We ran r2SCAN meta-GGA on K3LuP2O8 (P2_1/m) (at a temperature of 300 K) and found that its isochoric heat capacity is 2.08 MJ/(m³ K).
We ran r2SCAN meta-GGA on NASICON-type NaZr2P3O12 (at a temperature of 300 K) and found that its isochoric heat capacity is 1.94 MJ/(m³ K).